DFT results

crystal, lab value, method, band offset VBM(Sc2O3) − VBM(GaN) [eV], band offset CBM(Sc2O3) − CBM(GaN) [eV]
Sc2O3(100)/cubic GaN(100) heterojunction, "the interface of GaN with Sc2O3: valence band offset 0.4 eV (GaN's edge is the higher, plasma-enhanced MBE film, XPS), conduction band offset 2.1 eV (Sc2O3's edge is the higher, plasma-enhanced MBE film, XPS)", r2SCAN+rVV10 with HSE06 band edges, -1.99, 0.69